Simulation summary

## tetragonal aluminum fluoride (P4$_{2}$/mnm, No. 136)
DFT-HSE06 results
theoretical VBM–CBM gap: 10.31 eV
measured: AlF3 (R-3c): band gap = 11.0 eV (approximate value)

## Mo(S$_{1-x}$Te$_{x}$)$_{2}$ (x = 0.2575) (R3m, No. 160), configurationally random alloy
DFT-HSE06 results
theoretical VBM–CBM gap: 1.50 eV

## tetragonal Sr$_{4}$CaO$_{5}$(001) slab (I4/m, No. 87), slab thickness = 5.1 Å
N12-SX results
theoretical VBM–CBM gap: 3.10 eV

## TiNi5Cu2 (I4/mmm), (100) surface, 3.6 Å film
DFT-r2SCAN results
theoretical VBM–CBM gap: 0.00 eV

## rhombohedral In$_{3}$Te$_{4}$ (R-3m, No. 166), +3% uniaxial deformation along [0001]
HSE06+D3(BJ) results
theoretical VBM–CBM gap: 0.00 eV

## RaBiO2I (Cmcm), (100) surface, 6.2 Å film
DFT-HSE06 results
theoretical VBM–CBM gap: 3.56 eV

## tetragonal Bi$_{2}$ZnO$_{6}$ (P4$_{2}$/mnm, No. 136)
GW (G0W0@HSE06) results
theoretical VBM–CBM gap: 0.89 eV
measured: band gap = 1.8 eV (approximate, n-type conducting)

## Ni$_{3}$AsS, (010)-cut slab, approximately 13 Å thick, indexed in the unit cell of the ordered structure
DFT-HSE06 results
theoretical VBM–CBM gap: 0.00 eV